First-principles data

Formula & Space group & Case & Functional & Result & experiment \\
\hline
B2NP & P3m1 & at 4.5 GPa & GGA-PBEsol & minimum optical phonon frequency ω_min at the Γ point (imaginary modes negative) 264.0 cm-1 & - \\
fluorite-type platinum dialuminide & - & at 1.5 GPa & AM05 & minimum optical phonon frequency ω_min at the Γ point (imaginary modes negative) 248.9 cm-1 & - \\
Hg₂MgTe₃ & I4̄m2, tetragonal & - & PET-OMAD-S (machine-learned potential) & minimum optical phonon frequency ω_min at the Γ point (imaginary modes negative) 10.91 cm-1 & - \\
Al3PAs2 & P3m1 & +2% biaxial strain in the (10-10) plane & GGA-PBEsol & minimum optical phonon frequency ω_min at the Γ point (imaginary modes negative) 66.31 cm-1; Tr(κL)/3 at 300 K 43.51 W m-1 K-1; in-plane (⊥ c) lattice thermal conductivity at 300 K 48.64 W m-1 K-1; κL along the c axis at 300 K 33.23 W m-1 K-1; mean κ_lat of the monoisotopic crystal at T = 300 K 43.51 W m-1 K-1 & - \\
In₂Ca₂O₅ & C2/c, monoclinic & - & r²SCAN & minimum optical phonon frequency ω_min at the Γ point (imaginary modes negative) -173.4 cm-1 & - \\
Ga₄Sr & I4/mmm, tetragonal & - & MACE-MPA-0 (machine-learned potential) & minimum optical phonon frequency ω_min at the Γ point (imaginary modes negative) 32.50 cm-1 & - \\
Mo₃Al & P4/mmm, tetragonal & - & GGA-PBEsol & minimum optical phonon frequency ω_min at the Γ point (imaginary modes negative) 153.5 cm-1 & - \\
B2 GaRu & Pm3̄m, cubic & +2% biaxial strain in the (110) plane & PET-MAD-S 1.6 (machine-learned potential) & minimum optical phonon frequency ω_min at the Γ point (imaginary modes negative) 177.2 cm-1 & - \\
Hf2TiC2N & P-3m1 & - & r²SCAN & minimum optical phonon frequency ω_min at the Γ point (imaginary modes negative) 101.9 cm-1 & - \\
beta-brass (ZnCu) & Pm3̄m, cubic & -2% biaxial strain in the (111) plane & MACE-MPA-0 (machine-learned potential) & minimum optical phonon frequency ω_min at the Γ point (imaginary modes negative) 184.5 cm-1 & - \\
half-Heusler titanium nickel tin & - & - & GGA-PBEsol & minimum optical phonon frequency ω_min at the Γ point (imaginary modes negative) 225.7 cm-1; Tr(κL)/3 at 300 K 17.01 W m-1 K-1; mean κ_lat of the monoisotopic crystal at T = 300 K 17.90 W m-1 K-1 & thermal conductivity 9 W/(m K) (half-Heusler, 298 K, total, approximate) \\
Al₃PAsSb & P3m1, trigonal & - & PET-OMAD-S+D3(BJ) (machine-learned potential) & minimum optical phonon frequency ω_min at the Γ point (imaginary modes negative) 49.83 cm-1 & - \\
TiSiC₂ & P4̄m2, tetragonal & - & GGA-PBEsol & minimum optical phonon frequency ω_min at the Γ point (imaginary modes negative) 255.9 cm-1 & - \\
calcium carbide & I4/mmm, tetragonal & +2.4% biaxial strain in the (100) plane, other dimensions held & PET-OMAD-S (machine-learned potential) & minimum optical phonon frequency ω_min at the Γ point (imaginary modes negative) 210.1 cm-1 & - \\
Ti₂CO & R3̄m, rhombohedral & - & GGA-PBEsol & minimum optical phonon frequency ω_min at the Γ point (imaginary modes negative) 246.4 cm-1; phonon-limited in-plane resistivity ρab at 300 K 10.52 μΩ-cm; phonon contribution to the c-axis resistivity at 300 K 30.07 μΩ-cm; total EPC strength λ 0.407; conduction-electron mean free path at 300 K 6.580 nm & - \\
PtRuHfSi₂ & I4̄m2, tetragonal & - & r²SCAN & minimum optical phonon frequency ω_min at the Γ point (imaginary modes negative) 80.24 cm-1 & - \\